{"compound": "InGa₅Al₄P₆Sb₄", "space_group": "Cm, no. 8", "method": "SG4", "cell volume V (40 atoms) [Å³]": 954.4}
{"compound": "ErNb₃C₄", "space_group": "R3̄m, no. 166", "method": "DFT (r2SCAN)", "cell volume V (hexagonal axes) [Å³]": 578.4, "number of formula units Z": 6, "volume per atom [Å³]": 12.05}
{"compound": "Sc₂FeAuC", "space_group": "P4/mmm, no. 123", "method": "DFT (r2SCAN)", "cell volume V (5 atoms) [Å³]": 77.75}
{"compound": "TiNb₂C", "space_group": "P6₃/mmc, no. 194", "method": "DFT (r2SCAN)", "cell volume V [Å³]": 121.0, "number of atoms in the cell": 8, "volume per atom [Å³]": 15.12}
{"compound": "KInCl₃", "space_group": "R3, no. 146", "method": "DFT (r2SCAN)", "cell volume V (hexagonal axes, 30 atoms) [Å³]": 950.9}
{"compound": "W₃Zr₂N₅", "space_group": "R3̄m, no. 166", "method": "DFT-PBE", "cell volume V (hexagonal axes) [Å³]": 328.7, "number of atoms in the cell": 30}
{"compound": "Ti₄TaWAl₆", "space_group": "C2/m, no. 12", "method": "r²SCAN+SOC", "cell volume V (Z = 2) [Å³]": 381.1}
{"compound": "K2LiGaAs2", "space_group": "Cmce", "method": "r²SCAN+rVV10", "cell volume V [Å³]": 1164, "number of atoms in the cell": 48}
{"compound": "AuAgIn₃", "space_group": "C2, no. 5", "method": "DFT (r2SCAN)", "cell volume V (20 atoms) [Å³]": 457.7, "volume per atom [Å³]": 22.89}
{"compound": "MoCu₄", "space_group": "I4/m, no. 87", "method": "MACE-MPA-0 (machine-learned potential)", "cell volume V (10 atoms) [Å³]": 128.2}
{"compound": "TaNb₂AsSb₂", "space_group": "Imm2, no. 44", "method": "PET-OMAD-S (machine-learned potential)", "cell volume V [Å³]": 470.6, "number of formula units Z": 4}
{"compound": "Pb₂Si₃CGe₄", "space_group": "R3m, no. 160", "method": "DFT-PBE", "cell volume V (hexagonal axes, 30 atoms) [Å³]": 703.2}